First-principles data

- CaNi2Sb2 in P4/nmm: r²SCAN absorption of a small sphere in water (400 to 700 nm) 22 μm²/μm³, absorption of a small sphere in water (700 to 1350 nm) 8.4 μm²/μm³
- La3Ni3Ge in C2/m, No. 12: r²SCAN absorption of a small sphere in water (400 to 700 nm) 17 μm²/μm³, absorption of a small sphere in water (700 to 1350 nm) 5.0 μm²/μm³